{"formula": "cubic Tl2Pt2O7", "sg": "Fd-3m", "xc": "r2SCAN meta-GGA", "total magnetic moment per formula unit [μB]": 0.00}
{"formula": "CsCoCl3", "sg": "P63/mmc", "xc": "DFT-LDA", "remark": "other calculations of this phase find no net moment", "total magnetic moment per formula unit [μ_B]": 3.00}
{"formula": "ZrIr", "sg": "Pm-3m", "xc": "SCAN", "total spin moment [μB per formula unit]": 0.00}
{"formula": "monoclinic double perovskite Sr2YbNbO6", "xc": "B3LYP", "remark": "in its own antiferromagnetic order", "total spin moment per formula unit [μB]": 0.00}
{"formula": "rhombohedral Zr3CrN4", "sg": "R-3m", "xc": "GGA-PBEsol", "remark": "another spin order may be lower", "M_tot [μB per formula unit]": 1.91}
{"formula": "orthorhombic Sr2Pd2Bi3", "sg": "Cmcm", "xc": "r²SCAN+rVV10", "M_tot [μB per formula unit]": 0.00}
{"formula": "tetragonal Ca2MgNi3N3", "sg": "P42/mmc", "xc": "r2SCAN meta-GGA", "remark": "the magnetic order is undecided", "magnetic moment [μB per formula unit]": 1.92}
{"formula": "orthorhombic Cu3FeSe2S2", "sg": "Cmm2", "xc": "r2SCAN meta-GGA", "remark": "another spin order may be lower", "net moment per formula unit [μB]": 3.00}